First-principles data

C6H8P2O4S (space group P21/m, #11) by rVV10 => unit-cell volume (42 atoms) 535.2 Å³
Na4MgSi2Se6 (space group C2, #5) by SevenNet-l3i5 (machine-learned potential) => unit cell volume (Z = 2) 634.9 Å³, volume per atom 24.42 Å³